DFT results

At the r2SCAN+rVV10 level, NpBr3 (Cmcm) shows a mean Bader basin volume (Np) of 21.1 Å³ and a mean Bader basin volume (Br) of 32.7 Å³.

At the PET-MAD-S 1.6 (machine-learned potential) level, the (110) surface of Sc5CuZn4 (P4/mmm) (9.3 Å film) shows a surface energy of 1.47 J/m2.